Computed values

| Formula | Space group | System | Theory | DMFT band gap in the paramagnetic phase [eV] | Largest screened local moment along one axis from paramagnetic DMFT [μ_B] | Largest unscreened (instantaneous) local moment along one axis within DMFT [μ_B] |
|---|---|---|---|---|---|---|
| MgCoB2O5 | P-1, triclinic | double counting: following, kelvin: 600 | PBEsol+DMFT at 600 K, paramagnetic | 4.9 | 2.9 | 2.91 |